First-principles data

r2SCAN+D4 gives HgCdAsBr in Pmma a total magnetic moment per formula unit of 0.00 μ_B.